First-principles data

- VAu [No. 129]: BEEF-vdW (remark: doubtful) volume of the conventional unit cell 64.21 Å³, number of formula units Z 2